formula  space group  case  functional  remark  result  experimental value
AlAs  -  hydrogen in an interstitial position  r2SCAN with HSE06 band edges  -  (+/-) charge transition level above the VBM 1.03 eV; (+/-) charge transition level below the CBM 1.06 eV  -
BaAu3Al  Immm  -  DFT-r2SCAN  -  unscreened Drude ħω_p 4.01 eV; minimum principal-axis bare plasma energy ħω_p,min 3.36 eV; plasmonic figure of merit −ε′/ε″ at 633 nm 0.50; solar absorptance α_s (opaque) 40 %; visible transmittance T_vis at a film thickness of 10 nm 38 %; hyperbolic bandwidth 0.00 eV  -
tetragonal Sr2MgMoO6  -  praseodymium dopant on a strontium site, in the growth limit that most favours this defect  r2SCAN with HSE06 band edges  further charges may be stable; Its formation energy is below zero at every Fermi level, so either the crystal takes up this defect in bulk, or a competing phase that would limit it isn't listed  midgap formation energy -1.35 eV  -
AgScCr2O8·2H2O  P-1  -  DFT-r2SCAN  -  energy offset between the first and second valence bands 0.80 eV  -
CrSbO5  C2/c  for T = 600 K  r2SCAN+U  -  lattice thermal conductivity (κ_l) along [100] 4.1 W/mK; lattice thermal conductivity κ_l in the b direction 3.3 W/mK; c-axis lattice thermal conductivity 5.3 W/mK  -
FeCuZn4  C2/m  -  DFT-r2SCAN  -  zz component of the Fe electric-field-gradient tensor in its principal axis system -4.44 ×10²¹ V/m²; electric field gradient asymmetry η at the iron nucleus 0.47; zz component of the Cu electric-field-gradient tensor in its principal axis system -1.54 ×10²¹ V/m²; electric field gradient asymmetry η at the copper nucleus 0.61; unsigned quadrupole coupling constant (QCC) of Cu 8.17 MHz; highest-frequency Cu NQR line 4.33 MHz  -
2D heterostructure WSeTe/WTeSe  -  -  r2SCAN+rVV10  -  E_b 17.8 meV Å⁻²; d_int 3.72 Å; interface dipole -0.0946 eV  -
C32H34Cl4O6W2  P-1  -  r2SCAN+rVV10  -  zz component of the W electric-field-gradient tensor in its principal axis system 17.1 ×10²¹ V/m²; electric field gradient asymmetry η at the tungsten nucleus 0.21  -
CaMg2Au2In2  R-3m  -  DFT-r2SCAN  -  mean Bader atomic volume of calcium 14.9 Å^3; mean Bader atomic volume of magnesium 7.2 Å^3; mean Bader atomic volume of gold 37.1 Å^3; mean Bader atomic volume of indium 27.6 Å^3  -
Sr2Bi3  Pnna  -  r2SCAN+rVV10  -  reflectance at 450 nm 39 %; reflectance at 550 nm 44 %; reflectance at 633 nm 49 %; reflectance at 650 nm 50 %  -
MgSc2In  Pmmm  -  vdW-DF-cx  -  density of states N(E) averaged over approximately E_F ± 0.2 eV 0.971 states/eV per atom; ⟨v_F⟩ 2.509 10⁵ m/s  -
GdRu2  P63/mmc  -  revPBE  -  net spin moment 2.26 μ_B/atom  saturation moment per atom = 2.12 μB (C14)
amorphous HfO2-TiO2-ZrO2 (molar ratio 51:35:14)  -  -  r2SCAN+rVV10  a learned potential made the glass  300 K min. thermal conductivity (Cahill-Pohl) 1.0 W/mK; Cahill-Pohl minimum thermal conductivity at high temperature 1.1 W/mK; P-wave velocity V_P 5.25 km s⁻¹; transverse sound velocity 2.69 km s⁻¹  -
Fr2PdO2  Immm  -  DFT-r2SCAN  -  zz component of the Fr electric-field-gradient tensor in its principal axis system -18.1 ×10²¹ V/m²; electric field gradient asymmetry η at the francium nucleus 0.06; zz component of the O electric-field-gradient tensor in its principal axis system -9.48 ×10²¹ V/m²; electric field gradient asymmetry η at the oxygen nucleus 0.79; unsigned quadrupole coupling constant (QCC) of O 5.87 MHz; highest-frequency O NQR line 1.61 MHz  -
Ta2RhAu  Pmmm  -  DFT-r2SCAN  -  C11 380 GPa; C12 179 GPa; C13 125 GPa; C22 387 GPa; C23 153 GPa; C33 429 GPa  -
CrTiTaO6  P4_2nm  -  DFT-r2SCAN  -  shear modulus of elasticity 110 GPa; modulus of elasticity 285 GPa  -